DFT results

| compound | space group | theory | result |
|---|---|---|---|
| Mg2Ir3Zn6 | C2/m | r²SCAN | volume of the unit cell 312.8 Å³; number of formula units Z 2; volume per atom 14.22 Å³ |
| ordered Ga0.4Al0.6As | I-4m2, no. 119 | r2SCAN+SOC | volume of the unit cell (20 atoms) 456.6 Å³ |
| wurtzite CdS | P63mc | LDA | volume of the unit cell (4 atoms) 97.73 Å³ |
| Br2 Cs2 I4 Th1 | I4/mmm, no. 139 | HSE06 | volume of the unit cell 876.7 Å³; number of atoms in the cell 18 |
| Hg3 Se4 Te2 Zn3 | P3m1, no. 156 | PET-MAD-S 1.6 (machine-learned potential) | volume of the unit cell 335.3 Å³; number of formula units Z 1 |
| LuAsO4 | I41/amd | r²SCAN | volume of the unit cell (24 atoms) 301.7 Å³ |
| gallium aluminum antimonide Ga4AlSb5 | I-4m2, no. 119 | GGA-PBE | volume of the unit cell 600.8 Å³; number of formula units Z 2; volume per atom 30.04 Å³ |
| 3R-MoSeS | - | r2SCAN+rVV10 | volume of the unit cell (hexagonal axes) 172.9 Å³; number of formula units Z 3 |